Calculated properties

With r2SCAN, we obtain for Zr substituting for La (ZrLa) in LaPd7 (Fm-3m) (1 in 4) a density of states within about 0.4 eV of the Fermi level of 0.969 states/eV per atom.
Calculations on MoNb6Ni5 (Immm) with PBEsol yield a density of states within about 0.4 eV of the Fermi level of 1.148 states/eV per atom.
With PBEsol, we obtain for Co3CuZr8 (C222) a density of states within about 0.4 eV of the Fermi level of 1.208 states/eV per atom.
With optB86b-vdW, we obtain for Cd substituting for Pd (CdPd) (next to 6 Al and 7 Pd) in Al3Pd5 (Pbam) (5% Cd) a density of states within about 0.4 eV of the Fermi level of 0.349 states/eV per atom.
Calculations on Cu3HgTi4 (I4/mmm) with r2SCAN (remark: doubtful: the cells may be in different spin or electronic states, so their differences needn't come from the stated change) yield a density of states within about 0.4 eV of the Fermi level of 1.107 states/eV per atom and an energy of mixing from TiHg and TiCu in the P4/mmm structure of 59.31 meV/atom.
Calculations on Ba substituting for Ta (BaTa) in B2Ta (P-3m1) (1 in 18) with r2SCAN+SOC yield a density of states within about 0.4 eV of the Fermi level of 0.294 states/eV per atom.
Calculations on O4VW (I4_1md) with AM05 yield a density of states within about 0.4 eV of the Fermi level of 0.404 states/eV per atom.
Calculations on As3Mo2 (C2/m) with HSE06 yield a density of states within about 0.4 eV of the Fermi level of 0.258 states/eV per atom.
With vdW-DF2, we obtain for Br2CrFIn (P4/mmm) a density of states within about 0.4 eV of the Fermi level of 0.170 states/eV per atom, a spin polarisation near the Fermi level of 99.87 % and a largest spin moment on one atom of 3.809 μB.
With HSE06, we obtain for Mo substituting for Co (MoCo) in Co2Si2Zr (I4/mmm) (1 in 10) a density of states within about 0.4 eV of the Fermi level of 0.361 states/eV per atom.
Calculations on a neutral Te interstitial (Te_i) in As3Sb2TeY6 (P-1) (36-atom cell) with r2SCAN+SOC yield a density of states within about 0.4 eV of the Fermi level of 0.223 states/eV per atom.
Calculations on Li substituting for Au (12-fold site) in Au7Cu2 (P-62m) (1 in 21) with HSE06 (remark: doubtful) yield a density of states within about 0.4 eV of the Fermi level of 0.238 states/eV per atom.